DFT results

formula	symmetry	measured	functional	calculated bandgap [eV]
trigonal F1 O2 Ta1	P3121	F1 O2 Ta1 (Pm-3m): optical gap 4.1 eV (powder, diffuse reflectance)	HSE06	4.7
rhombohedral Al1 B2 Cr1 O6	R-3	-	PBE	2.2
cubic Ga1 Ge1 Li1	F-43m	-	vdW-DF-cx	0.0
monoclinic Bi1 Po3 Sc1	C2/m	-	HSE06	0.7